According to r2SCAN+rVV10, Co2Se3S (C2/m, #12) has an average net Bader charge per Co atom of 0.58 e, an average net Bader charge per Se atom of -0.23 e and an average net Bader charge per S atom of -0.47 e.
At the r2SCAN meta-GGA level, Y2GeRuO8 (C2, #5) shows an average net Bader charge per Y atom of 2.30 e, an average net Bader charge per Ge atom of 2.46 e, an average net Bader charge per Ru atom of 2.25 e and an average net Bader charge per O atom of -1.16 e.
According to r2SCAN meta-GGA, MnPd4Pt (Cmmm) has an average net Bader charge per Mn atom of 1.04 e, an average net Bader charge per Pd atom of -0.13 e and an average net Bader charge per Pt atom of -0.54 e.
According to r2SCAN meta-GGA, Al3AuFe2 (P4/mmm, #123) has an average net Bader charge per Fe atom of -1.80 e, an average net Bader charge per Au atom of -1.49 e and an average net Bader charge per Al atom of 1.70 e.
According to r2SCAN meta-GGA, Pd4Mg3Y2 (P-3m1, #164) has an average net Bader charge per Y atom of 1.66 e, an average net Bader charge per Mg atom of 1.43 e and an average net Bader charge per Pd atom of -1.90 e.
According to r2SCAN meta-GGA, BaB12H12 (P31c) has an average net Bader charge per Ba atom of 1.62 e, an average net Bader charge per B atom of 0.50 e and an average net Bader charge per H atom of -0.64 e.
At the r2SCAN meta-GGA level, MnTl3Sb2S6 (P-1, #2) shows an average net Bader charge per Tl atom of 0.60 e, an average net Bader charge per Mn atom of 1.34 e, an average net Bader charge per Sb atom of 1.26 e and an average net Bader charge per S atom of -0.94 e.
According to r2SCAN meta-GGA, Gd2Te4SO14 (P-1) has an average net Bader charge per Gd atom of 2.28 e, an average net Bader charge per Te atom of 2.43 e, an average net Bader charge per S atom of 4.08 e and an average net Bader charge per O atom of -1.31 e.
At the r2SCAN meta-GGA level, Ag4TeF10 (I4/m, #87) shows an average net Bader charge per Ag atom of 1.08 e, an average net Bader charge per Te atom of 2.74 e and an average net Bader charge per F atom of -0.71 e.
At the r2SCAN meta-GGA level, K4Nb8SiO34P4 (P-4m2, #115) shows an average net Bader charge per K atom of 0.90 e, an average net Bader charge per Nb atom of 2.95 e, an average net Bader charge per Si atom of 3.31 e, an average net Bader charge per P atom of 3.90 e and an average net Bader charge per O atom of -1.36 e.
At the r2SCAN meta-GGA level, In4Pt2Sr (Pnma, #62) shows an average net Bader charge per Sr atom of 1.34 e, an average net Bader charge per Pt atom of -1.42 e and an average net Bader charge per In atom of 0.37 e.
According to r2SCAN meta-GGA, Al3Pt4Y2 (Cmce, #64) has an average net Bader charge per Y atom of 1.80 e, an average net Bader charge per Pt atom of -2.32 e and an average net Bader charge per Al atom of 1.89 e.